When GaIn<sub>3</sub>O (space group No. 221) is calculated with TM, the volume of the conventional unit cell is 103.2 Å³ and the number of atoms in the cell is 5.